Formula; Space group; Case; Method; Remark; Result
monoclinic zirconium dioxide; P21/c; V_Zr-H_i complex; hybrid DFT (HSE06); v_Zr can rearrange into a lower defect; "binding energy (Fermi level in the middle of the gap, isolated defects minus complex) 2.30 eV; binding energy (Fermi level at the conduction band minimum, isolated defects minus complex) -0.11 eV"
zincite (zinc oxide); -; Cu_Zn-H_i complex; DFT (r2SCAN); -; binding energy (Cu_Zn[0] + H_i[+1] ⇌ (Cu_Zn-H_i)[+1], isolated defects minus complex) 0.62 eV
β-Ga2O3; C2/m; C on O's site next to Ca on Ga's site; hybrid DFT (HSE06); "the host may rearrange around C_O–Ca_Ga(+3); C_O–Ca_Ga(+3) may not be converged; C_O(+5) may not be converged"; binding energy (Fermi level at the host's own trapped hole's level, isolated defects minus complex) 0.37 eV
cubic scandia; Ia-3; Zr_Sc-V_O complex; DFT (r2SCAN); -; "binding energy (Zr_Sc[+1] + V_O[+2] ⇌ (Zr_Sc-V_O)[+3], isolated defects minus complex) -0.83 eV; binding energy (Zr_Sc[+1] + V_O[+1] ⇌ (Zr_Sc-V_O)[+2], isolated defects minus complex) -0.42 eV; binding energy (Zr_Sc[+1] + V_O[0] ⇌ (Zr_Sc-V_O)[+1], isolated defects minus complex) 0.11 eV; binding energy (Zr_Sc[0] + V_O[0] ⇌ (Zr_Sc-V_O)[0], isolated defects minus complex) 0.47 eV; binding energy (Zr_Sc[-1] + V_O[0] ⇌ (Zr_Sc-V_O)[-1], isolated defects minus complex) 0.42 eV; binding energy (Zr_Sc[-1] + V_O[-1] ⇌ (Zr_Sc-V_O)[-2], isolated defects minus complex) 0.24 eV"
anatase titanium dioxide; -; N_O-Y_Ti complex; hybrid DFT (HSE06); "N_O–Y_Ti(+6) may not be converged; the host may rearrange around N_O–Y_Ti(+6); the host may rearrange around N_O(+7); N_O(+7) may not be converged"; binding energy (N_O[+7] + Y_Ti[-1] ⇌ (N_O-Y_Ti)[+6], isolated defects minus complex) -0.09 eV
wurtzite GaN; P63mc; C on N's site next to Mn on Ga's site; hybrid DFT (HSE06); the host may rearrange around C_N(+3); binding energy (Fermi level at the valence band maximum, isolated defects minus complex) 0.94 eV
HZO; Pc; Mg_Hf-Y_Zr complex, modeled as an ordered alloy; DFT (r2SCAN); -; binding energy (Mg_Hf[-2] + Y_Zr[-1] ⇌ (Mg_Hf-Y_Zr)[-3], isolated defects minus complex) -0.24 eV
h-BN; P63/mmc; Al on B's site next to a vacancy of N; hybrid DFT (HSE06); Al_B–v_N(-1) has rearranged away from the named sites; binding energy (Al_B[0] + V_N[-1] ⇌ (Al_B-V_N)[-1], isolated defects minus complex) 3.41 eV
cubic yttria; Ia-3; Zr_Y-V_Y complex; DFT (r2SCAN); the host may rearrange around Zr_Y–v_Y(+1); binding energy (Zr_Y[+1] + V_Y[0] ⇌ (Zr_Y-V_Y)[+1], isolated defects minus complex) 0.35 eV
α-quartz silica; P3221; C_Si-V_O complex; hybrid DFT (HSE06); "C_Si–v_O(0) may not be converged; C_Si–v_O(0) has rearranged away from the named sites"; binding energy (C_Si[0] + V_O[0] ⇌ (C_Si-V_O)[0], isolated defects minus complex) 0.62 eV
2H-aluminum nitride; -; C_N-Ge_Al complex; hybrid DFT (HSE06); C_N(+5) may not be converged; binding energy (Fermi level at the valence band maximum, isolated defects minus complex) -0.96 eV
HfSiO4; I41/amd; F on O's site next to a vacancy of Si; hybrid DFT (HSE06); "F_O–v_Si can rearrange into a lower defect; v_Si(-4) may not be converged; v_Si can rearrange into a lower defect"; binding energy (F_O[+1] + V_Si[-4] ⇌ (F_O-V_Si)[-3], isolated defects minus complex) 3.42 eV